[r2SCAN+rVV10] Ta (110)/LiNbO₃ (112̄0) (lithium niobate type) stack (remark: this method failed its lab check): ideal work of separation = 2.76 J m-2, W_adh (upper limit 2 × metal surface energy) = 2.76 J m-2, Young contact angle θ_Y = 92 °
[r2SCAN+rVV10] Cu (111)/W₂B (101) (CuAl2 type) stack: ideal work of separation = 3.96 J m-2, W_adh (upper limit 2 × metal surface energy) = 3.71 J m-2, Young contact angle θ_Y = 0 °, film–substrate separation = 1.72 Å
[r2SCAN+rVV10] cubic CdSe (110) covered by SiTe₂ (101̄0) (remark: this method failed a lab check: work of separation): ideal work of separation = 0.20 J m-2
[r2SCAN+rVV10] Pm-3m PaIr3(111) on R-3m PtCoO2(0001): ideal work of separation = 5.82 J m-2, minimum atom–atom distance between film and substrate = 2.79 Å, contact potential difference = -0.857 eV
[r2SCAN+rVV10] AuZn (110) covered by HfN (100), fit 2: ideal work of separation = 2.13 J m-2, minimum atom–atom distance between film and substrate = 2.84 Å, contact potential difference = -2.68 eV
[r2SCAN+rVV10] trigonal GeO₂ (101̄1) covered by V (110) (remark: this method failed a lab check: work of separation): ideal work of separation = 2.81 J m-2
[r2SCAN+rVV10] TiN (001)/ReB₂ (101̄0) (rhenium diboride type) stack: ideal work of separation = 2.46 J m-2, W_adh (upper limit 2 × metal surface energy) = 2.46 J m-2, Young contact angle θ_Y = 68 °, film–substrate separation = 2.18 Å
[r2SCAN+rVV10] TlCl (110) covered by Nb (110) (remark: this method failed a lab check: work of separation): ideal work of separation = 1.59 J m-2
[r2SCAN+rVV10] BaSrTi₂O₆ (110) [perovskite (100)] covered by Ir (100) (remark: this method failed a lab check: work of separation): ideal work of separation = 2.96 J m-2
[r2SCAN+rVV10] ScAl₃N₄ (010) [wurtzite (11-20)] covered by CaGe₂O₅ (100): ideal work of separation = 1.77 J m-2, minimum atom–atom distance between film and substrate = 1.76 Å, interfacial dipole energy = 1.58 eV
[r2SCAN+rVV10] ZrS₃ (001) covered by Ba₂OTe (001), fit 2: ideal work of separation = 0.369 J m-2, minimum atom–atom distance between film and substrate = 3.58 Å, interfacial dipole energy = -0.628 eV
[r2SCAN+rVV10] MgAl₂O₄ (110) covered by YSi (001) (remark: this method failed a lab check: work of separation): ideal work of separation = 1.43 J m-2